First-principles data

CuZnI3 in No. 8 | r2SCAN+rVV10 | density: 5.30 g cm⁻³ | decomposition energy ΔEd (compound minus competing phases): 20 meV atom⁻¹ | cohesive energy: 2.49 eV per atom
La4Cr3Ru3O18 in No. 147 | r2SCAN meta-GGA | calculated bandgap: 0.53 eV